Simulation summary

- FeSr₂H₆ (Fm-3m): r2SCAN shifted to the HSE06 gap threshold energy for direct absorption of 10 per micrometer 5.24 eV, coefficient of direct absorption for 589 nm light 0.00 per μm, ideal solar conversion efficiency of a 0.5 micron thick PV cell without phonon-assisted absorption 0.0 %
- NdCoSi2 (Cmcm): r2SCAN meta-GGA zz component of the Co electric-field-gradient tensor in its principal axis system 0.65 ×10²¹ V/m², η of the EFG at Co 0.82, unsigned quadrupole coupling constant (QCC) of Co 6.57 MHz, highest pure quadrupole resonance frequency of cobalt 1.31 MHz
- Cmcm NaAlF4(010) on Cmce Bi2TeO6(010): r2SCAN+rVV10 with HSE06 band edges VBM of NaAlF₄ relative to Bi₂TeO₆ -2.53 eV, CBM of NaAlF₄ relative to Bi₂TeO₆ 3.79 eV
- molybdenum oxide trifluoride (Cm): r2SCAN+U+rVV10 mean Bader basin volume V_Bader of Mo 9.4 Å³, mean Bader basin volume V_Bader of O 13.1 Å³, mean Bader basin volume V_Bader of F 13.2 Å³
- scandium sesquiselenide (C2/m): r2SCAN with spin–orbit coupling (remark: The undoped crystal's own electrons and holes change the coefficient by 10 μV/K or more up to 10¹⁸ per cm³ at 900 K, and the second set's often at heavier doping and lower temperature too. Those values hang on the gap, and on giving electrons and holes the same relaxation time. r2SCAN usually makes a gap too narrow. HSE06 gives these bands a gap of 1.24 eV) n_i at 600 K 2.6e+16 cm⁻³, n_i at 900 K 7.2e+17 cm⁻³
- Gd₂Si₀.₅Ge₀.₅O₅ (P2₁/c), statistically disordered mixed crystal: r2SCAN meta-GGA ΔE_f -3.33 eV/atom
- LiNbCoGa (F-43m): r2SCAN meta-GGA Ga 4p PDOS per atom integrated over occupied states 2.7, centre of gravity of the occupied Ga 4p states with respect to the top of the valence band -2.67 eV
- calcium ferrite-type magnesium aluminium oxide, Mg-on-Al antisite defect (Mg_Al), 4c lattice site at (0.06, 0.25, 0.38) in reduced coordinates: r2SCAN with HSE06 band edges (remark: further charges may be stable) 0–0 transition energy for electron capture starting from charge state 0 5.60 eV, E_rel (e⁻ capture at q = 0) 1.96 eV, average phonon energy for electron capture in charge state 0 75 meV, lower bound on the Huang–Rhys factor S for electron capture in charge state 0 26.1, classical barrier for nonradiative electron capture in the 0 charge state 1.69 eV, emission maximum assuming radiative electron capture by a center of charge 0 3.64 eV
- SrLaCuAlO5 (Pbcm): HSE06 hybrid DFT calculated direct gap E_g^dir 2.95 eV
- ordered Cd₀.₈Zn₀.₂Te (R3m), holes in the valence band: HSE06 with spin–orbit coupling thermopower at 300 K for a doping level of 1e+18 cm⁻³ 418 uV/K, thermopower at 300 K for a doping level of 1e+19 cm⁻³ 236 uV/K, thermopower at 300 K for a doping level of 1e+20 cm⁻³ 98 uV/K, thermopower at 300 K for a doping level of 1e+21 cm⁻³ 30 uV/K
- Ga₂Mn₅Si (I4/mmm): r2SCAN meta-GGA V/N 12.8 Å³/atom
- Cu₂SrO₂ (I4₁/amd): GW (G₀W₀@r2SCAN) quasiparticle renormalization factor Z at the VBM 0.69, Z_CBM 0.79